Computed values

We ran DFT-r2SCAN on NaNp5S8 [I-4] and found that its ab-plane hole mass is 22 m_e and its hole effective mass along c is 6.8 m_e.

When Na6MoBr12 [R-3] is calculated with r²SCAN+rVV10, the ab-plane hole mass is 4.8 m_e and the hole effective mass along c is 2.1 m_e.

When CdMn2Cl6 [C2/m] is calculated with r²SCAN+U+rVV10, the hole effective mass along the b axis is 0.85 m_e and the hole effective mass along c is 8.4 m_e.

When C18H12N4O4 [P-1, #2] is calculated with r²SCAN+rVV10, the effective mass of holes in a direction inclined at 11° to [1−11] is 2.9 m_e and the effective mass of holes at 22° to the a-axis is 8.6 m_e.

When C5H3N3O2 [P21/c] is calculated with r²SCAN+rVV10, the mh at 2° to [001] is 1.7 m_e, the effective mass of holes at 2° to the bc-plane normal is 6.8 m_e and the hole effective mass along the b axis is 7.0 m_e.

We ran r²SCAN+rVV10 on RbTlAu2Se2 [Amm2, #38] and found that its hole effective mass along the b axis is 0.41 m_e, its hole effective mass along [100] is 1.8 m_e and its hole effective mass along c is 6.4 m_e.

We ran DFT-r2SCAN on FrPtAtO6 [P312, #149] and found that its ab-plane hole mass is 3.2 m_e and its hole effective mass along c is 10 m_e.

We ran DFT-r2SCAN on Nd3SbO7 [Cmcm, #63] and found that its hole effective mass along the b axis is 1.1 m_e, its hole effective mass along [100] is 2.4 m_e and its hole effective mass along c is 5.1 m_e.

We ran r²SCAN+rVV10 on C11H13BrO2Se [Cc, #9] and found that its effective mass of holes at 14° to the bc-plane normal is 3.3 m_e, its hole effective mass along the b axis is 11 m_e and its mh at 14° to [001] is 14 m_e.

We ran DFT-r2SCAN on CuNb2O6 [P-1, #2] and found that its mh* (7° from b) is 1.9 m_e, its hole mass 8° off the ab-plane normal is 5.2 m_e and its effective mass of holes at 3° to the bc-plane normal is 42 m_e.

We ran DFT-r2SCAN on BaMnO2Se [Cmcm, #63] and found that its hole effective mass along [100] is 0.84 m_e, its hole effective mass along c is 2.6 m_e and its hole effective mass along the b axis is 6.0 m_e.

When AlNb3(AsO4)6 [R3, #146] is calculated with DFT-r2SCAN, the ab-plane hole mass is 20 m_e and the hole effective mass along c is 8.5 m_e.

We ran r²SCAN+rVV10 on Ga2Te3 [I41md] and found that its ab-plane hole mass is 0.48 m_e and its hole effective mass along c is 1.4 m_e. Measurements on Ga2Te3 (α, cubic, F-43m) find a hole mass of 0.23 m_e.

When pyroxene SrCoGe2O6 is calculated with r²SCAN+U, the hole effective mass along c is 15 m_e and the hole effective mass along the b axis is 32 m_e.

We ran r²SCAN+rVV10 on Ra2MnAs2 [Ibam] and found that its hole effective mass along c is 0.64 m_e, its hole effective mass along [100] is 1.1 m_e and its hole effective mass along the b axis is 2.1 m_e.

We ran r²SCAN+rVV10 on CsScCl4 [Pbcn, #60] and found that its hole effective mass along [100] is 3.3 m_e, its hole effective mass along c is 5.6 m_e and its hole effective mass along the b axis is 34 m_e.

We ran r²SCAN+U on MnFe2F8 [I-42m, #121] and found that its ab-plane hole mass is 20 m_e.

We ran r²SCAN+rVV10 on Cs2AgBr2F2 [Cmce] and found that its hole effective mass along the b axis is 5.2 m_e, its hole effective mass along c is 5.2 m_e and its hole effective mass along [100] is 35 m_e.

When NdTeO3Br [P4/nmm, #129] is calculated with r²SCAN+rVV10, the ab-plane hole mass is 1.1 m_e.

When K2Be2SnF8 [R-3m, #166] is calculated with DFT-r2SCAN, the ab-plane hole mass is 3.7 m_e and the hole effective mass along c is 14 m_e.

We ran r²SCAN+U+rVV10 on Fe2I5Br [P1, #1] and found that its effective mass of holes in a direction inclined at 4° to [111] is 0.83 m_e, its effective mass of holes at 14° to the a-axis is 5.8 m_e and its effective mass of holes in a direction inclined at 19° to [01−1] is 12 m_e.

We ran DFT-r2SCAN on SrCuH2F8 [P-1, #2] and found that its effective mass of holes in a direction inclined at 15° to [01−1] is 29 m_e.

When MgSbO2Br [P21/m, #11] is calculated with r²SCAN+rVV10, the mh at 18° to [001] is 0.49 m_e, the hole effective mass along the b axis is 0.87 m_e and the effective mass of holes at 18° to the bc-plane normal is 3.7 m_e.

We ran r²SCAN+rVV10 on Pb2NpCl8 [C2/m] and found that its effective mass of holes in a direction inclined at 19° to [101] is 6.0 m_e, its hole effective mass along the b axis is 11 m_e and its effective mass of holes in a direction inclined at 18° to [10−1] is 14 m_e.